First-principles data

With r²SCAN, we obtain for Au4 Ba2 Cu1 Ge3 (P-4m2) a unit-cell volume (10 atoms) of 222.5 Å³. With GGA-PBEsol, we obtain for Hg2 S1 Se2 Zn1 (Cmc2_1) a volume of the conventional unit cell of 605.1 Å³, a number of formula units Z of 4 and a volume per atom of 25.21 Å³. With r2SCAN+rVV10, we obtain for Ag1 Cl6 Sb1 (C2/m) a unit cell volume of 409.4 Å³ and a number of atoms in the cell of 16. Calculations on O5 Ti3 (Cmc2_1) with r2SCAN+U yield a cell volume of 378.6 Å³ and a number of atoms in the cell of 32. With r²SCAN, we obtain for Mg1 Y2 Zn4 (C2/m) a unit cell volume of 278.8 Å³ and a number of formula units Z of 2. With PBE+U, we obtain for Bi4 Cs1 Eu1 Rb2 (Cmcm) a volume of the unit cell of 1462 Å³ and a number of atoms in the cell of 32. With AM05, we obtain for Pb2SeTe (P4/mmm) a unit-cell volume of 125.4 Å³ and a number of formula units Z of 1. Calculations on C7H5Bi (Pc) with PET-OMAD-S+D3(BJ) (machine-learned potential) yield a unit cell volume of 287.7 Å³ and a number of atoms in the cell of 26. With r2SCAN+rVV10, we obtain for Mo2 O6 Sc1 (P2_1/c) a cell volume of 202.9 Å³ and a number of formula units Z of 2. Calculations on Be1 Hg1 S4 Zn2 (I-42m) with WC yield a unit cell volume of 305.4 Å³ and a number of atoms in the cell of 16. Calculations on Hf1 Ni1 Ru1 Si2 (I-4m2) with revPBE yield a cell volume V of 147.6 Å³ and a number of atoms in the cell of 10. With r2SCAN+rVV10, we obtain for Na2CuAuBr6 (P1) a unit cell volume of 273.4 Å³ and a number of formula units Z of 1. Calculations on N6 Sc5 Zr1 (C2/m) with r²SCAN yield a unit-cell volume (24 atoms) of 275.3 Å³. Calculations on Mo2 Nb1 Ti1 (F-43m) with mBEEF yield a conventional cell volume (Z = 4) of 254.3 Å³. With r2SCAN+U, we obtain for ZnNiF5 (C2/c) a unit cell volume of 317.5 Å³, a number of atoms in the cell of 28 and a volume per atom of 11.34 Å³. Calculations on As1 Be2 P3 Pb2 (R3m) with GGA-PBEsol yield a cell volume V (hexagonal axes) of 511.3 Å³ and a number of formula units Z of 3. With GGA-PBEsol, we obtain for CeN (Fm-3m) a cell volume of 124.2 Å³ and a number of formula units Z of 4. Calculations on La1 Na1 O1 S1 (P4/nmm) with GGA-PBEsol yield a unit cell volume (Z = 2) of 154.6 Å³. Calculations on Na (Im-3m) with GGA-PBEsol yield a unit cell volume (2 atoms) of 72.50 Å³ and a volume per atom of 36.25 Å³. Calculations on Be2InSi2N5 (P21) with r²SCAN yield a unit cell volume (20 atoms) of 190.4 Å³ and a volume per atom of 9.520 Å³. With GGA-PBEsol, we obtain for Cd1 La3 O1 (Pm-3m) a unit cell volume of 125.5 Å³ and a number of formula units Z of 1. With SevenNet-0 (machine-learned potential), we obtain for Cu1 In1 (P4/mmm) a volume of the conventional unit cell (Z = 1) of 35.39 Å³. Calculations on Al2 As1 Ga1 P2 (Imm2) with GGA-PBEsol yield a volume of the unit cell (12 atoms) of 253.9 Å³ and a volume per atom of 21.16 Å³. Calculations on Ni3Fe3Se5S3 (Pm) with r²SCAN yield a cell volume V (14 atoms) of 243.6 Å³.